First-principles data

1. CS₁₄ [R3̄m, rhombohedral]: vdW-DF-cx unit cell volume (hexagonal axes, Z = 3) 1101 Å³
2. 2H-MoSe2 [P63/mmc]: PBE+D3 unit cell volume 118.4 Å³, number of atoms in the cell 6
3. TaW [Cmmm]: LDA unit cell volume (Z = 2) 64.69 Å³, volume per atom 16.17 Å³
4. FrK₂Ag₂AuBi₂ [C2/m, monoclinic]: PET-MAD-S 1.6 (machine-learned potential) unit cell volume 557.2 Å³, number of formula units Z 2